First-principles data

| Crystal | Space group | System | Theory | Grain-interior phonon thermal conductivity parallel to a at 100 nm grain size [W/m-K] | b-axis lattice thermal conductivity of a single 100 nm grain [W/m-K] | Intragranular κ_lat along the c axis (grain size 100 nm) [W/m-K] |
|---|---|---|---|---|---|---|
| hexagonal La₃WO₆(BO₃) | #173 | T = 300 K | DFT-r2SCAN | 1.1 | 1.1 | 1.4 |
| PbVO3Cl | Pnma | at 300 K | r²SCAN+rVV10 | 0.61 | 4.0 | 0.71 |
| orthorhombic ScSbO₄ | #65 | T = 300 K | DFT-r2SCAN | 15 | 11 | 31 |
| orthorhombic MnAl₂AsO₈ | #65 | T = 300 K | r²SCAN+U | 15 | 12 | 25 |
| triclinic Mg₄TiN₄ | #2 | T = 600 K | DFT-r2SCAN | 4.9 | 5.1 | 4.7 |
| monoclinic Mn₂P₂S₇ | #5 | T = 300 K | DFT-r2SCAN | 1.6 | 1.3 | 1.5 |
| tetragonal CaZrV₂O₈ | #119 | T = 300 K | DFT-r2SCAN | 4.1 | 4.1 | 5.8 |
| trigonal BaInIO₆ | #149 | T = 600 K | DFT-r2SCAN | 2.0 | 2.0 | 1.3 |
| YH2Br | P-3m1 | at 600 K | r²SCAN+rVV10 | 4.6 | 4.6 | 0.54 |
| wolframite-type manganese molybdate | #13 | T = 600 K | r²SCAN+U | 2.3 | 1.5 | 3.5 |
| CdIn2SiAs4 | I-42m | at 300 K | r²SCAN+rVV10 | 3.7 | 3.7 | 3.0 |
| orthorhombic Gd₂GeO₅ | #62 | T = 600 K | DFT-r2SCAN | 1.9 | 3.4 | 1.8 |